cubic Rb3CrH6 [Fm-3m]
functional: HISS
remark: other calculations of this phase find no net moment
total spin moment per formula unit: 3.0 μB

hexagonal TiCoGe [P-62m]
functional: WC
total spin moment per formula unit: 0.16 μB

tetragonal Zr2Si2AsTe [P4/nmm]
functional: r2SCAN+rVV10
magnetic moment: 0.00 μB/formula unit

orthorhombic SrIn2GeO6 [Fdd2]
functional: r²SCAN
magnetic moment per formula unit: 0.00 μB

trigonal Lu2AgCuTe4 [P3m1]
functional: r2SCAN+rVV10
magnetic moment: 0.00 μB per formula unit

trigonal Cu15Te8 [P3m1]
functional: r²SCAN
net magnetic moment per formula unit: 0.00 μB

Ru4FeGa5 [P4/mmm]
functional: r²SCAN
remark: doubtful; another spin order may be lower
magnetic moment per formula unit: 2.61 μB

orthorhombic AgZn2AlO4 [Pmn21]
functional: r²SCAN
magnetic moment: 0.00 μB per formula unit

Ba2CoIr3As4 [C222]
functional: PBEsol
remark: doubtful: it relaxed to a cell whose proportions differ from the given one's by over 8%
magnetic moment per formula unit: 0.07 μB

hexagonal BaPt [P63/mmc]
functional: r2SCAN+rVV10
net magnetic moment: 0.00 μB/formula unit

hexagonal SnNbS2 [P63/mmc]
functional: r2SCAN+rVV10
net magnetic moment per formula unit: 0.00 μB

trigonal Fe5AlH4 [P-3m1]
functional: r²SCAN
magnetic moment: 0.00 μB per formula unit